First-principles data

With r2SCAN+rVV10, we obtain for Ba6GeO2 (No. 12) a magnetic moment of 0.00 μB per atom.

Calculations on Ag3Ni2 (No. 166) with LDA yield a magnetic moment of 0.08 μB per atom.

Calculations on Ni5Ru (No. 38) (+2.4% (010) biaxial strain) with PBEsol yield a magnetic moment of 0.58 μB per atom.

Calculations on Pt2Ni (No. 62) with r2SCAN yield a magnetic moment of 0.56 μB per atom.